Calculated properties

We ran r2SCAN on intermetallic BaAuAl (#129) and found that its ρ × λ (worst axis) is 129 ×10⁻¹⁶ Ω m².
When scandium zirconium oxide (Sc$_2$ZrO) (#65) is calculated with r2SCAN, the ρ × λ (worst axis) is 40.8 ×10⁻¹⁶ Ω m².
When intermetallic NbPd$_6$Sn (#123) is calculated with r2SCAN, the ρ × λ (worst axis) is 19.7 ×10⁻¹⁶ Ω m².
We ran r2SCAN on Y3V2N6 (I4/mmm) and found that its ρ × λ (worst axis) is 112 ×10⁻¹⁶ Ω m².
When intermetallic YAu$_4$In (#65) is calculated with r2SCAN, the ρ × λ (worst axis) is 18.6 ×10⁻¹⁶ Ω m².
We ran r2SCAN on palladium silver arsenide (Pd$_5$AgAs) (#123) and found that its ρ × λ (worst axis) is 13.9 ×10⁻¹⁶ Ω m².
We ran r2SCAN on Ta5Nb2W (Pbam) and found that its ρ × λ (worst axis) is 13.5 ×10⁻¹⁶ Ω m².
We ran r2SCAN on yttrium chromium aluminum carbide (Y$_2$CrAlC) (#123) and found that its ρ × λ (worst axis) is 47.2 ×10⁻¹⁶ Ω m².
We ran r2SCAN on zirconium palladium germanide (Zr$_6$PdGe$_2$) (#189) and found that its ρ × λ (worst axis) is 35.5 ×10⁻¹⁶ Ω m².
When Cu5Au (Cmmm) is calculated with r2SCAN, the ρ × λ (worst axis) is 8.74 ×10⁻¹⁶ Ω m².
When intermetallic CaLaPdAu (#38) is calculated with r2SCAN, the ρ × λ (worst axis) is 26.2 ×10⁻¹⁶ Ω m².
When Sc2CoPtC (P4/mmm) is calculated with r2SCAN, the ρ × λ (worst axis) is 21.9 ×10⁻¹⁶ Ω m² and the degree of spin polarization of the current is -30 %.
When intermetallic Mg$_3$Zn$_5$ (#65) is calculated with r2SCAN, the ρ × λ (worst axis) is 9.69 ×10⁻¹⁶ Ω m².
We ran r2SCAN on intermetallic ScZrAl$_2$ (#123) and found that its ρ × λ (worst axis) is 17.0 ×10⁻¹⁶ Ω m².
When intermetallic La$_2$Au$_3$ZnIn$_4$ (#115) is calculated with r2SCAN, the ρ × λ (worst axis) is 21.7 ×10⁻¹⁶ Ω m².
When intermetallic LaRhAu (#14) is calculated with r2SCAN, the ρ × λ (worst axis) is 40.4 ×10⁻¹⁶ Ω m².
We ran r2SCAN on intermetallic Sc$_2$TiAl (#123) and found that its ρ × λ (worst axis) is 22.6 ×10⁻¹⁶ Ω m² and its degree of spin polarization of the current is -1 %.
When tantalum zinc carbide (Ta$_4$ZnC$_3$) (#194) is calculated with r2SCAN, the ρ × λ (worst axis) is 166 ×10⁻¹⁶ Ω m².
We ran r2SCAN on Sr2Pt4Al3Ge (P-4m2) and found that its ρ × λ (worst axis) is 32.3 ×10⁻¹⁶ Ω m².
We ran r2SCAN on BaRhSnGe (P4/nmm) and found that its ρ × λ (worst axis) is 76.2 ×10⁻¹⁶ Ω m².
We ran r2SCAN on molybdenum disilicide (MoSi$_2$) (#62) and found that its ρ × λ (worst axis) is 103 ×10⁻¹⁶ Ω m².
When cobalt aluminum osmium oxide (CoAlOsO$_6$) (#163) is calculated with r²SCAN+U, the ρ × λ (worst axis) is 738 ×10⁻¹⁶ Ω m² and the degree of spin polarization of the current is -100 %.
We ran r2SCAN on barium magnesium copper arsenide (Ba$_2$MgCu$_3$As$_4$) (#115) and found that its ρ × λ (worst axis) is 279 ×10⁻¹⁶ Ω m².
We ran r2SCAN on intermetallic HoNiAl (#189) and found that its ρ × λ (worst axis) is 16.8 ×10⁻¹⁶ Ω m².